O25Ta9V in I-4, No. 82, Ta antisite on the vanadium site (Ta_V), in the growth limit that most favours this defect
functional: r2SCAN with HSE06 band edges
formation energy at the VBM for charge state +3: -3.12 eV
formation energy at the VBM for charge state 0: 0.09 eV

KCeCr2O8 in P-3m1
functional: r2SCAN+U
net magnetization: 0.053 T

F6HfMn in R-3, No. 148
functional: PBEsol
elastic stiffness constant C44: 28.13 GPa
highest spin moment of any atom: 4.370 μ_B
νH: 0.064
isotropic aggregate VP: 3.149 km/s
aggregate shear-wave velocity VS: 2.149 km/s
elastic Debye temperature θD: 270.6 K

Cu2NiTe4Zn in I-42m, No. 121, wavelength: 633, thickness: 10
functional: r2SCAN+rVV10
lowest principal plasma energy: 1.98 eV
middle principal plasma frequency normalised by the highest: 0.75
width of the transparency window above the lowest plasmon: 0.00 eV
optical reflectivity at a wavelength of 633 nm: 61 %
localized surface plasmon resonance quality factor −ε1/ε2 at 633 nm: 1.23
CIELAB L*: 69

Co6FeNi in Amm2, No. 38
functional: r2SCAN
magnetization M: 1.76 μB/atom

AlF6GaV in P312, No. 149
functional: r2SCAN+U
net magnetization: 0.26 T

P21/c Co2Al9(101) on P6422 TaSi2(0001)
functional: r2SCAN+rVV10
work of separation: 3.45 J/m²
shortest interatomic distance across the interface: 2.14 angstrom

Cd2O6SnZr in R3, No. 146
functional: r2SCAN shifted to the HSE06 gap
direct absorption onset at α = 1 μm⁻¹: 4.31 eV
calculated offset of the absorption onset above the band gap: 0.61 eV
direct absorption onset at α = 10 μm⁻¹: 4.87 eV
linear absorption coefficient (direct transitions, 589 nm): 0.00 per μm
ideal PCE at 0.5 μm absorber thickness (direct transitions only): 0.1 %